Simulation summary

At the DFT-PBEsol level, LiLaAg2 (P4/mmm) shows a unit cell volume of 89.30 Å³, a number of atoms in the cell of 4 and a volume per atom of 22.32 Å³. At the DFT-PBEsol level, rhombohedral sodium indate (NaInO2) (R-3m) shows a unit cell volume (hexagonal axes) of 149.1 Å³ and a number of formula units Z of 3.